DFT results

[DFT-r2SCAN] ZrNb2C3 (P-3m1): r2SCAN logarithmically averaged phonon energy ħω_log = 25.2 meV, London magnetic penetration depth of the defect-free crystal from r2SCAN = 57 nm, intrinsic coherence length ξ0 from r²SCAN = 43 nm, relative spread of the superconducting gap Δk across the Fermi surface in r2SCAN = 45 %, r2SCAN product λ⟨ω²⟩ of EPC constant and mean square phonon frequency = 1176 meV²
[DFT-r2SCAN] ditantalum silicide (I4/mcm): r2SCAN logarithmically averaged phonon energy ħω_log = 15.3 meV, London magnetic penetration depth of the defect-free crystal from r2SCAN = 64 nm, intrinsic coherence length ξ0 from r²SCAN = 1465 nm, r2SCAN product λ⟨ω²⟩ of EPC constant and mean square phonon frequency = 147 meV²
[DFT-r2SCAN] Th2AsTe (R-3m): r2SCAN logarithmically averaged phonon energy ħω_log = 8.6 meV, London magnetic penetration depth of the defect-free crystal from r2SCAN = 57 nm, intrinsic coherence length ξ0 from r²SCAN = 1351 nm, r2SCAN product λ⟨ω²⟩ of EPC constant and mean square phonon frequency = 55 meV²
[DFT-r2SCAN] Ti3B2N2 (R-3m): r2SCAN logarithmically averaged phonon energy ħω_log = 39.2 meV, London magnetic penetration depth of the defect-free crystal from r2SCAN = 46 nm, intrinsic coherence length ξ0 from r²SCAN = 3374 nm, r2SCAN product λ⟨ω²⟩ of EPC constant and mean square phonon frequency = 764 meV²